SrCu4F12 (Immm) | r2SCAN+U | volume of the conventional unit cell: 443.7 Å³ | number of atoms in the cell: 34 | volume per atom: 13.05 Å³
Sc3AlN4 (Cmc21) | DFT-r2SCAN | volume of the conventional unit cell (96 atoms): 1069 Å³
Bi2TeS (R3m) | DFT-HSE06 | volume of the conventional unit cell (hexagonal axes): 338.3 Å³ | number of formula units Z: 3
Pd3S2 (R32) | DFT-PBEsol | volume of the conventional unit cell (hexagonal axes): 249.6 Å³ | number of formula units Z: 3
Hg2PbTe3 (Cmc21) | DFT-PBEsol | volume of the conventional unit cell: 908.7 Å³ | number of atoms in the cell: 24 | volume per atom: 37.86 Å³
LaScNiS3 (P21/m) | DFT-r2SCAN | volume of the conventional unit cell (12 atoms): 237.1 Å³
Pb2Ge3 (C2/m) | DFT-PBEsol | volume of the conventional unit cell (20 atoms): 590.4 Å³
RbCuO2 (Cmcm) | DFT-HSE06 | volume of the conventional unit cell: 314.6 Å³ | number of formula units Z: 4
SnWS3Se (P3m1) | rVV10 | volume of the conventional unit cell: 131.2 Å³ | number of formula units Z: 1 | volume per atom: 21.87 Å³
TiNi (P4/nmm) | r2SCAN+rVV10 | volume of the conventional unit cell (Z = 2): 53.25 Å³
Al5InAs6 (P31m) | PET-OMAD-S (machine-learned potential) | volume of the conventional unit cell (12 atoms): 284.1 Å³
YFI2 (P63/mmc) | vdW-DF | volume of the conventional unit cell (8 atoms): 239.8 Å³
zircon-type LuCrO4 | DFT-PBE | volume of the conventional unit cell: 311.0 Å³ | number of atoms in the cell: 24
Nb8In (I4/mmm) | DFT-PBEsol | volume of the conventional unit cell: 322.9 Å³ | number of formula units Z: 2
BaYCuSe3 (Cmcm) | DFT-PBEsol | volume of the conventional unit cell (Z = 4): 594.6 Å³
Mo5Os4Ir15 (C2/m) | DFT-r2SCAN | volume of the conventional unit cell (96 atoms): 1376 Å³